compound  space group  system  functional  remark  result
La3RhIr2Sn3  P-62m, hexagonal  -  r2SCAN meta-GGA  -  elastic tensor component C11 148 GPa; elastic tensor component C12 83.7 GPa; elastic tensor component C13 84.7 GPa; elastic tensor component C33 170 GPa; elastic tensor component C44 47.4 GPa
2H delafossite YCuO2  -  -  r2SCAN meta-GGA  -  elastic tensor component C11 191 GPa; elastic tensor component C12 68.6 GPa; elastic tensor component C13 93.3 GPa; elastic tensor component C33 288 GPa; elastic tensor component C44 14.3 GPa
Ti2Pt2InBi  I-42d, tetragonal  calculated at 600 K  r2SCAN meta-GGA  -  κL 4.0 W/(m K); lattice thermal conductivity κl in the absence of isotopic disorder 4.0 W/(m K); lattice thermal conductivity including grain-boundary scattering (100 nm grains) 2.4 W/(m K); lattice thermal diffusivity αL 2.0 mm²/s; ρc_v 1.99 MJ/(m³ K); heat-capacity-weighted anharmonic linewidth-to-frequency ratio in percent 1.5
Bi4O4ICl3  P4mm  -  r2SCAN + SOC  -  energy separation of the spin-split valence bands 14 meV; valence-band spin-splitting strength αv 0.41 eV Å; spin-orbit-induced spin splitting in the conduction band 23 meV; conduction band spin splitting parameter αc 0.47 eV Å
KIn2F8  C2/m, monoclinic  -  HSE06 hybrid DFT  -  theoretical minimum vertical gap between the valence and conduction bands 3.27 eV
CeHf7O16  P1, triclinic  -  r2SCAN meta-GGA  -  shear modulus μ 105 GPa; E 270 GPa
La3NiAlS7  P6_3, hexagonal  -  r2SCAN meta-GGA  -  occupation n_3p per S atom 4.8; band center ε_3p − E_VBM of occupied S states -2.14 eV
Sr3Sc2O6  I4/mmm, tetragonal  negative charge carriers (e⁻)  r2SCAN + SOC  -  peak thermoelectric power factor per relaxation time at 300 K 6.0 ×10¹⁰ W/(m K² s); peak thermoelectric power factor per relaxation time at 600 K 12 ×10¹⁰ W/(m K² s); peak thermoelectric power factor per relaxation time at 900 K 17 ×10¹⁰ W/(m K² s)
TaGeSi  C2/m, monoclinic  -  DFT-LDA  doubtful: it includes the strain energy of another functional's geometry  heat of formation -0.4 eV atom⁻¹
MgMnB4  Pbam  -  r2SCAN meta-GGA  -  heat of formation -0.3 eV atom⁻¹
Cd2TeS  I-42d, tetragonal  negative charge carriers (e⁻)  r2SCAN + SOC  -  Seebeck coefficient at 900 K and a carrier concentration of 1e+18 cm⁻³ -372 uV/K; Seebeck coefficient at 900 K and a carrier concentration of 1e+19 cm⁻³ -188 uV/K; Seebeck coefficient at 900 K and a carrier concentration of 1e+20 cm⁻³ -66 uV/K
K2UHfN4  P2/m, monoclinic  -  r2SCAN meta-GGA  -  V/N 16 Å^3/atom